DFT results

Q: What does DFT (r2SCAN) give for a (0001)-oriented surface of LaPd₂In (P6₃/mmc, no. 194) (outermost layer a half-occupied layer of Pd, subsurface In)?
A: The electron work function is 4.1 eV.

Q: What does DFT (r2SCAN) give for LaPdPtGa (P6̄m2, no. 187)?
A: The 11 component of the elastic stiffness tensor in Voigt notation is 173 GPa, the 12 component of the elastic stiffness tensor in Voigt notation is 97.1 GPa, the 13 component of the elastic stiffness tensor in Voigt notation is 71.2 GPa, the 33 component of the elastic stiffness tensor in Voigt notation is 125 GPa and the 44 component of the elastic stiffness tensor in Voigt notation is 29.2 GPa.

Q: What does r2SCAN+U+rVV10 shifted to the HSE06 gap give for NiIBr (P6₃mc, no. 186)?
A: The ordinary refractive index at 589 nm is 2.44 and the c-axis refractive index at 589 nm is 2.31.

Task: estimate the hybrid DFT (HSE06) result for the point defect Cd(Zn) (site 1 of 5) in Mg₃Zn₅Se₄Te₄ (Pm, no. 6) (1 in every 10 substituted).
Answer: calculated largest E_g near the Fermi energy 2.039 eV and calculated E_gap (HOMO-LUMO) 2.039 eV

Q: What does r2SCAN+U give for Li₂CaMoF₈ (I4̄, no. 82)?
A: The closest Li–F contact distance is 1.93 Å, the closest Mo–F contact distance is 2.06 Å and the closest Ca–F contact distance is 2.30 Å.

Q: What does r2SCAN+rVV10 give for a (1 0 1)-oriented surface of ZrSeS₂ (P2₁/m, no. 11) (outermost layer S, subsurface Se)?
A: The outward relaxation of surface S atoms relative to the slab center is 0.04 Å.

Q: What does hybrid DFT (HSE06) give for the point defect La(Sr) in SrWON₂ (P1, no. 1) (position 1a, x/a = 0.74, y/b = 0.77, z/c = 0.75)?
A: The ε(+/0) − E_v is 1.41 eV and the E_c − ε(+/0) is 0.00 eV.

Q: What does r2SCAN with HSE06 band edges give for the point defect Hᵢ in melilite-type Ba₂MgGe₂O₇ (Δμ at the growth limit of lowest defect ΔH_f)?
A: The formation energy E_f of the defect with charge +1 for a Fermi level at the top of the valence band is -2.04 eV, the formation energy E_f of the defect with charge 0 for a Fermi level at the top of the valence band is 2.56 eV and the formation energy E_f of the defect with charge -1 for a Fermi level at the top of the valence band is 5.76 eV.

Q: What does r2SCAN+rVV10 give for C₁₂H₁₇NO₄S (P2₁, no. 4)?
A: The average C Bader charge is 0.21 e, the average H Bader charge is 0.05 e, the average O Bader charge is -1.26 e, the average N Bader charge is -1.20 e and the average S Bader charge is 2.95 e.

Task: estimate the DFT (r2SCAN) result for KNaZnH4 (P21/m).
Answer: principal component of the electric field gradient at the potassium site 1.17 ×10²¹ V/m², (V_xx − V_yy)/V_zz at the K site 0.82, K NQCC (absolute value) 1.71 MHz, highest pure quadrupole resonance frequency of potassium 0.946 MHz, principal component of the electric field gradient at the sodium site -0.62 ×10²¹ V/m² and (V_xx − V_yy)/V_zz at the Na site 0.40

Q: What does HSE03+SOC give for AgAu (P4/nmm, no. 129) (at the lattice parameters of AgIn)?
A: The calculated VBM–CBM gap is 0.0 eV.

Q: What does r2SCAN with HSE06 band edges give for the point defect V(Bi) in SrBi₂O₆ (P3̄1m, no. 162)?
A: The ε(3+/2+) − E_v is 1.03 eV and the E_c − ε(3+/2+) is 1.74 eV.